compound, symmetry, functional, conduction-band Fröhlich electron–phonon coupling constant, Eb (electron polaron) [meV], polaronic electron mass [m_e], average ħω_LO [meV]
tetragonal niobium(IV) oxide (NbO2), "I4_1/a, no. 88", DFT (r2SCAN), 0.738, 46, 0.88, 62
monoclinic Zn2Ba2As2O, "C2/m, no. 12", DFT (r2SCAN), 1.05, 30, 0.39, 28